Formula	Symmetry	System	Method	Remark	Result
orthorhombic Cr(Se₂O₅)(HSeO₃)	Pnma, orthorhombic	-	r2SCAN+U	-	mean Bader basin volume (Cr) 7.6 Å³; mean Bader basin volume (H) 2.7 Å³; mean Bader basin volume (Se) 16.8 Å³; mean Bader basin volume (O) 15.7 Å³
ZrCoGa	P-62m	dilute Sn solute	r2SCAN	it replaces Ga	heat of solution at saturation 0.25 eV; change of volume 6.9 Å³ per solute atom